| compound | symmetry | experiment | functional | result |
|---|---|---|---|---|
| ScVCo | Imma | - | DFT (r2SCAN) | unscreened Drude ħω_p 3.65 eV; lowest unscreened intraband plasma energy over electric-field directions 3.25 eV; lowest-energy plasmon 10.96 eV; plasmonic FOM (−Re ε/Im ε) at 633 nm 0.14; solar absorptance at zero transmittance 38 %; luminous transmittance of a 10 nm thick film 18 % |
| Al2Ca3N4 | No. 14 | Al2Ca3N4 (monoclinic, second polymorph): density = 3.166 g/cm³ (single crystal, calculated from X-ray cell) | DFT (r2SCAN) | energy above the convex hull 0.0 meV per atom; cohesion energy 4.96 eV per atom; density 3.13 g/cm^3 |
| Ir3FeLa2P4 | No. 115 | - | DFT (r2SCAN) | largest spin magnetic moment in an atom-centered sphere 2.68 μB |
| AuZr2Mg | No. 99 | - | DFT (r2SCAN) | 11 component of the elastic stiffness tensor in Voigt notation 141 GPa; 12 component of the elastic stiffness tensor in Voigt notation 37.5 GPa; 13 component of the elastic stiffness tensor in Voigt notation 70.7 GPa; 33 component of the elastic stiffness tensor in Voigt notation 118 GPa; 44 component of the elastic stiffness tensor in Voigt notation 64.2 GPa; 66 component of the elastic stiffness tensor in Voigt notation 32.8 GPa |